{"compound": "UFeB₄", "space_group": "Pbam", "method": "r2SCAN", "energy given off in reacting with ice [eV per molecule]": 2.22}
{"compound": "UPdSn", "space_group": "P63/mmc", "method": "r2SCAN", "energy given off in reacting with ice [eV per molecule]": 2.87}